crystal  space group  case  functional  result
trigonal GaGeO<sub>3</sub>  P-31m  -  r²SCAN  highest infrared-active longitudinal optical mode frequency 785 cm-1
rhombohedral KN<sub>3</sub>  R-3m  -  SG4  frequency of the lowest Γ-point optical mode (negative values denote imaginary frequencies) 120.8 cm-1
tetragonal Fr<sub>3</sub>Ag<sub>2</sub>Br<sub>7</sub>  I4/mmm  -  r2SCAN+rVV10  σ<sub>abs</sub>/V for a small spherical nanoparticle in water at λ = 400–700 nm 6.7 μm²/μm³; σ<sub>abs</sub>/V for a small spherical nanoparticle in water at λ = 700–1350 nm 29 μm²/μm³
trigonal W<sub>3</sub>SnS<sub>6</sub>Se<sub>2</sub>  P3m1  -  r2SCAN+D3(BJ)-ATM+SOC  DOS within ~0.4 eV of E<sub>F</sub> 0.059 states/eV per atom
tetragonal ZrNb<sub>2</sub>Al<sub>4</sub>  I4/mmm  -  GGA-PBEsol  calculated band gap E<sub>g</sub> 0.00 eV
MgCd2HgSe4  Pmm2  -  HSE12s  calculated minimum direct band gap 1.490 eV
tetragonal ThNiPH  P4/nmm  -  r²SCAN  imaginary part of the dielectric constant due to interband transitions at 3 eV 9.2; imaginary part of the dielectric constant due to interband transitions at 5 eV 10
tetragonal Be<sub>2</sub>GeSiAs<sub>4</sub>  I-4  at 300 kelvin  r²SCAN  lattice thermal conductivity along the a axis within a single 100 nm grain 17 W m⁻¹ K⁻¹; single-grain lattice thermal conductivity κ<sub>l</sub> (b axis, 100 nm grain) 17 W m⁻¹ K⁻¹; c-axis lattice thermal conductivity of a single 100 nm grain 14 W m⁻¹ K⁻¹